Formula  Space group  Functional  Result
RuSbO4  P21/c  r2SCAN  C11 327 GPa; C12 188 GPa; C13 166 GPa; C22 285 GPa; C23 170 GPa; C33 418 GPa
Cs3AsTe4  Pnma, #62  r²SCANh  cell volume per atom 47 Å³/atom